Simulation summary

K2 Sn1 Zn1 [No. 63] / r2SCAN / K 3p electron count per atom (filled states): 6.0 / occupied K 3p band centre relative to the VBM: -15.35 eV / Zn 3d electron count per atom (filled states): 10 / occupied Zn 3d band centre relative to the VBM: -7.23 eV / Sn 5s electron count per atom (filled states): 1.7 / occupied Sn 5s band centre relative to the VBM: -6.62 eV
Cd1 K2 Rb2 Sb2 [No. 166] / r2SCAN+rVV10 / Sb 5s electron count per atom (filled states): 1.8 / occupied Sb 5s band centre relative to the VBM: -7.76 eV / Sb 5p electron count per atom (filled states): 4.6 / occupied Sb 5p band centre relative to the VBM: -0.71 eV
Cl1 K4 Np1 O10 S2 [No. 13] / r2SCAN+U / K 3p electron count per atom (filled states): 6.0 / occupied K 3p band centre relative to the VBM: -12.23 eV / Np 6d electron count per atom (filled states): 1.5 / occupied Np 6d band centre relative to the VBM: -4.16 eV / Np 5f electron count per atom (filled states): 3.9 / occupied Np 5f band centre relative to the VBM: -1.14 eV
As1 B1 Ba1 F10 [No. 62] / r2SCAN / Ba 5p electron count per atom (filled states): 6.0 / occupied Ba 5p band centre relative to the VBM: -8.24 eV / B 2p electron count per atom (filled states): 0.8 / occupied B 2p band centre relative to the VBM: -3.99 eV / As 4s electron count per atom (filled states): 0.6 / occupied As 4s band centre relative to the VBM: -8.63 eV
Cr1 K1 Mg1 Te3 [No. 11] / r2SCAN+rVV10 / K 3p electron count per atom (filled states): 6.0 / occupied K 3p band centre relative to the VBM: -14.61 eV / Cr 3d electron count per atom (filled states): 4.8 / occupied Cr 3d band centre relative to the VBM: -2.23 eV / Te 5s electron count per atom (filled states): 1.8 / occupied Te 5s band centre relative to the VBM: -11.05 eV
Ag1 Au2 Zn3 [No. 65] / r2SCAN / Ag 4d electron count per atom (filled states): 9.9 / E_F-referenced center of mass of the occupied Ag 4d partial DOS: -5.40 eV / Au 5d electron count per atom (filled states): 9.8 / E_F-referenced center of mass of the occupied Au 5d partial DOS: -5.18 eV / Zn 3d electron count per atom (filled states): 10 / E_F-referenced center of mass of the occupied Zn 3d partial DOS: -7.92 eV
Br8 Ce2 Li1 [No. 12] / r2SCAN+rVV10 / Ce 5d electron count per atom (filled states): 1.8 / Ce 4f electron count per atom (filled states): 1.1 / E_F-referenced center of mass of the occupied Ce 4f partial DOS: -0.86 eV / Br 4p electron count per atom (filled states): 5.3 / E_F-referenced center of mass of the occupied Br 4p partial DOS: -2.26 eV
LaAc(AsO4)2 [I-4m2] / r2SCAN / O 2p electron count per atom (filled states): 4.9 / occupied O 2p band centre relative to the VBM: -1.77 eV